Simulation summary

Crystal, Symmetry, Method, Result
Ta4NiB, P4/nbm, r²SCAN, conventional cell volume (12 atoms) 174.7 Å³
TaCu5, P4/mmm, PET-OMat-S (machine-learned potential), conventional cell volume (6 atoms) 77.85 Å³
O8 Pb1 Se2 Tl2, R-3m, MS0, "conventional cell volume (hexagonal axes, 39 atoms) 657.0 Å³"
rubidium hexafluoroplatinate(IV) (Rb2PtF6), P-3m1, r²SCAN0, conventional cell volume (9 atoms) 144.6 Å³; volume per atom 16.07 Å³
B1 Ga5 P6, Cm, PBEsol, conventional cell volume 442.0 Å³; number of atoms in the cell 24; volume per atom 18.42 Å³
Li3 P3 Y2, R-3m, r²SCAN, "conventional cell volume (hexagonal axes, 24 atoms) 427.0 Å³; volume per atom 17.79 Å³"
Al1 In5 N1 P5, Cm, PET-MAD-S 1.6 (machine-learned potential), conventional cell volume 549.2 Å³; number of atoms in the cell 24
Pd1 Y2 Zn16, R3m, r²SCAN, "conventional cell volume (hexagonal axes, 57 atoms) 881.8 Å³"
hexagonal gallium(III) nitride, -, PET-MAD-S 1.6 (machine-learned potential), conventional cell volume 45.48 Å³; number of formula units Z 2; volume per atom 11.37 Å³
C2 Cd1 Zr3, P63/mmc, r²SCAN, conventional cell volume 200.0 Å³; number of formula units Z 2; volume per atom 16.67 Å³
Al3NAs2, I-4m2, PBE+D3(BJ), conventional cell volume 212.4 Å³; number of atoms in the cell 12; volume per atom 17.70 Å³
Ba3 Ga3 Ge2 O14 Sb1, P321, MACE-MPA-0 (machine-learned potential), conventional cell volume 350.5 Å³; number of atoms in the cell 23; volume per atom 15.24 Å³
O8 Si3 Sn1, C2, PBE, conventional cell volume 389.8 Å³; number of formula units Z 2; volume per atom 16.24 Å³
Mo1 Se1 Te3 V1, P-3m1, rev-vdW-DF2, conventional cell volume 287.2 Å³; number of atoms in the cell 12; volume per atom 23.94 Å³
Fe1 P1 Ta1, Pnma, r²SCAN, conventional cell volume 149.2 Å³; number of atoms in the cell 12; volume per atom 12.43 Å³
rock-salt YAs, Fm-3m, LDA, conventional cell volume 184.4 Å³; number of atoms in the cell 8
S3 Se1 Zr8, Imm2, PBEsol, conventional cell volume 482.1 Å³; number of atoms in the cell 24
Sc4AsTe3, Cmmm, r²SCAN, conventional cell volume (16 atoms) 389.1 Å³
HgF·H2O, Cmmm, r²SCAN+D4, conventional cell volume 265.0 Å³; number of formula units Z 4; volume per atom 13.25 Å³
Fe1 Ge4 La2 Rh1, Pm, PET-OMat-S (machine-learned potential), conventional cell volume (8 atoms) 162.0 Å³
Ca1 La2 Mg3 Pt4, C222, N12, conventional cell volume (Z = 2) 436.1 Å³
Cs2TeCl4I2, I4/mmm, TM, conventional cell volume 636.4 Å³; number of atoms in the cell 18
Hg1 Mg1 Te2, P3m1, PBEsol, conventional cell volume 136.3 Å³; number of formula units Z 1; volume per atom 34.08 Å³
antiperovskite Ca3TlN, -, r²SCAN, conventional cell volume 118.8 Å³; number of formula units Z 1
Sc1 Sr8, I4/mmm, r²SCAN, conventional cell volume (Z = 2) 938.2 Å³
C2 Cr1 Mo2 N4 Nb3, Cm, HSE06, conventional cell volume 242.8 Å³; number of atoms in the cell 24; volume per atom 10.12 Å³
Cd2 Ir1 Sr2, C2/m, r²SCAN, conventional cell volume (20 atoms) 569.4 Å³
ZrFeSb, F-43m, r²SCAN, conventional cell volume 235.1 Å³; number of formula units Z 4
Bi1 Mg1 Zr1, P4/nmm, r²SCAN, conventional cell volume 146.6 Å³; number of atoms in the cell 6
gamma-CuI, F-43m, PET-OMAD-S (machine-learned potential), conventional cell volume 211.3 Å³; number of formula units Z 4; volume per atom 26.42 Å³
ScAl2BP4, Imm2, PBEsol, conventional cell volume 298.8 Å³; number of formula units Z 2
otavite (cadmium carbonate), -, PBEsol, "conventional cell volume (hexagonal axes, 30 atoms) 344.8 Å³"